FeNbNiRu [Pmmm] by DFT (r2SCAN) -> formation energy from the elements -0.15 eV per atom
CuGaSeTe [R3m] by WC (remark: doubtful: it includes the strain energy of another functional's geometry) -> formation energy from the elements -0.19 eV per atom
AuSn2S [R-3m] by DFT (r2SCAN) -> N(E<sub>F</sub>) 0.39 per eV per atom
Br<sub>8</sub>Fe<sub>2</sub>HgRb [P-1] by r2SCAN+U+rVV10 -> m<sub>e</sub>* 43.00 m_e
Bi2Mo3O12 [P21/c], Bi vacancy, site 4e at 0.09 0.13 0.42 by r2SCAN with HSE06 band edges (remark: further charges may be stable) -> E<sub>ZPL</sub> (electron capture, initial charge +1) 2.48 eV, Franck–Condon shift for electron capture at charge +1 1.48 eV, mean phonon energy E<sub>ph</sub> for capture of an electron by the +1 charge state 75 meV, classical barrier height E<sub>b</sub> for radiationless electron capture at defect charge +1 0.17 eV, emission peak energy for radiative electron capture in charge state +1 1.00 eV, emission linewidth at 300 K for electron capture by the +1 charge state 0.83 eV
AsLa<sub>5</sub>Ni<sub>2</sub> [I4/mcm] by DFT (r2SCAN) -> As quadrupolar coupling magnitude 25.4 MHz, highest NQR transition frequency for As 12.7 MHz
defect chalcopyrite zinc thiogallate, interstitial Ga, growth conditions most conducive to defect formation by r2SCAN with HSE06 band edges -> defect formation energy ΔH<sub>D</sub>,q (q = +1, E<sub>F</sub> = E<sub>V</sub>) 0.60 eV, defect formation energy ΔH<sub>D</sub>,q (q = 0, E<sub>F</sub> = E<sub>V</sub>) 3.68 eV, defect formation energy ΔH<sub>D</sub>,q (q = -1, E<sub>F</sub> = E<sub>V</sub>) 6.93 eV
Hf3NbC4 [Cmmm] by DFT (r2SCAN) -> bulk resistivity at room temperature 16.8 μΩ-cm
Cr<sub>3</sub>V<sub>2</sub> [I4/mmm], -1% (110) biaxial strain by hybrid DFT (HSE06) -> V/N 11.7 Å3/atom
Cs<sub>2</sub>O<sub>2</sub>Se<sub>2</sub>U [C2/m], temperature: 600 K by r2SCAN+rVV10 -> 50% quantile of the κ<sub>L</sub>-weighted phonon frequency distribution 33 cm^-1, 90% quantile of the κ<sub>L</sub>-weighted phonon frequency distribution 155 cm^-1
CsS<sub>3</sub>Ta(11-21) surface [P6<sub>3</sub>/mmc] by r2SCAN+rVV10 (remark: perhaps lowered by a distortion) -> surface energy per unit area 0.26 J/m^2
BaScO(AsO4) [C2/c] by r2SCAN shifted to the HSE06 gap -> direct absorption onset at α = 1 μm⁻¹ 5.15 eV, calculated absorption onset relative to the band gap 0.36 eV, direct absorption onset at α = 10 μm⁻¹ 6.34 eV, direct-transition absorption coefficient α(589 nm) 0.00 per μm, ideal solar cell efficiency for a 0.5 μm thick absorber with direct absorption only 0.0 %
ZrFeSi [P4/nmm] by DFT (r2SCAN) -> calculated density 6.338 g/cc, mean nearest-neighbour distance 2.445 Å, cell parameter a 3.850 Å, lattice parameter c 6.191 Å, mean distance d<sub>avg</sub> of the 10 nearest atoms from the Zr site 2.825 Å
Fe3Co4Sn [P4/mmm], double counting: fixed, bands: r2scan, kelvin: 600 by r2SCAN+DMFT at 600 K with a fixed double counting -> proportion of states on the magnetic ions at the poorer edge of the DMFT band gap, defined as 0 if the gap is absent or set by a broad band 0.00 %, mean long-time local moment on iron in dynamical mean-field theory 2.52 μB
cesium nitrate-II by hybrid DFT (HSE06) -> calculated minimum direct energy gap 5.49 eV, calculated band-gap energy (incl. SOC) 5.49 eV
Re<sub>3</sub>Ru [Imm2], uniaxial strain ∥ [001]: -2.4% by DFT-PBEsol -> electronic DOS in a window of about ±0.2 eV centered on the Fermi energy 0.729 states/eV per atom, mean Fermi velocity ⟨v<sub>F</sub>⟩ 5.015 10⁵ m/s, ΔE vs. the undeformed cell 14.33 meV atom⁻¹, longitudinal stress in uniaxial tension (+) or compression (−) -13.39 GPa
Ca<sub>2</sub>Rh [C2/m] by DFT (r2SCAN) -> N(E<sub>F</sub>) 0.48 per eV per atom
CO<sub>5</sub>Pm<sub>2</sub> [Cmcm] by DFT (r2SCAN) -> energy spacing of the two uppermost valence bands 0.06 eV
C<sub>9</sub>H<sub>10</sub>ClNO<sub>5</sub>S [P-1] by hybrid DFT (HSE06) -> calculated minimum direct energy gap 3.04 eV, calculated band-gap energy (incl. SOC) 3.04 eV
ordered Cs<sub>0.5</sub>Na<sub>0.5</sub>OsO<sub>4</sub> [P-3m1], 189Os Mössbauer resonance by DFT (r2SCAN) -> Os isomer shift relative to a ¹⁸⁹Ir source -2.55 mm/s
CuHf<sub>4</sub>Ir<sub>3</sub> [I4/mmm] by DFT (r2SCAN) -> width of the hyperbolic frequency range 0.00 eV, mean ε2 over 800–2500 nm (interband only, no Drude term) 40
AlBa<sub>2</sub>Zn [P4/mmm] by DFT (r2SCAN) -> formation energy from the elements -0.11 eV per atom
hexagonal gallium(III) nitride, vacancy-Si pair (V<sub>N</sub>–Si<sub>Ga</sub>) by DFT (r2SCAN) -> charge-state transition level (2+/+) referenced to the VBM 1.67 eV, charge-state transition level (+/0) referenced to the VBM 2.24 eV
ordered ZnTe<sub>0.5</sub>Se<sub>0.5</sub>(010) surface [Cm], Zn<sub>2</sub>TeSe-terminated, with Zn<sub>2</sub>TeSe beneath, from the bulk band edges by r2SCAN+rVV10 -> surface ionization energy 5.50 eV
Ba<sub>4</sub>ClSbTe<sub>2</sub>(100) surface [I4/mmm], thickness t = 10.3 Å by N12 -> E<sub>vac</sub> − E<sub>CBM</sub> 2.10 eV
Ca<sub>15</sub>Ge<sub>9</sub>O<sub>32</sub> [P1] by DFT (r2SCAN) -> bulk modulus B<sub>0</sub> 88 GPa
K<sub>3</sub>NbSe<sub>4</sub> [Pnma] by r2SCAN+rVV10 -> bulk modulus B<sub>0</sub> 19 GPa
LaSi<sub>4</sub>Sr [I-4m2] by hybrid DFT (HSE06) (remark: doubtful: it includes the strain energy of another functional's geometry) -> formation energy from the elements -0.54 eV per atom
CsS<sub>2</sub>Sc [P6<sub>3</sub>/mmc] by hybrid DFT (HSE06) -> cell parameter a 3.878 Å, lattice parameter c 15.84 Å, calculated density 3.895 g/cc, mean nearest-neighbour distance 2.825 Å, d<sub>min</sub>(S–first shell) 2.627 Å, largest S–ligand distance in the first coordination shell 2.627 Å
Au<sub>2</sub>Ca<sub>2</sub>GaMg<sub>3</sub> [Cm] by DFT (r2SCAN) -> unscreened Drude ħω_p 4.27 eV, smallest principal Drude plasma energy ħω_p 3.40 eV, lowest plasmon energy 10.69 eV, localized surface plasmon resonance quality factor −ε<sub>1</sub>/ε<sub>2</sub> at 633 nm 0.45, fraction of incident sunlight absorbed by an opaque specimen 32 %, luminous transmittance T<sub>lum</sub> for a 10 nm thin film 28 %
Al<sub>3</sub>Ir<sub>2</sub>Rh [P4/mmm] by DFT (r2SCAN) -> Rh 4d projected DOS at the Fermi level (states/eV per Rh atom) 0.48, Ir 5d projected DOS at the Fermi level (states/eV per Ir atom) 0.19, Al 3p projected DOS at the Fermi level (states/eV per Al atom) 0.093
ZnInSnSe4 [Imma] by r2SCAN+rVV10 -> real part of the relative permittivity at 633 nm 9.4, ε<sub>2</sub> at 633 nm 2.3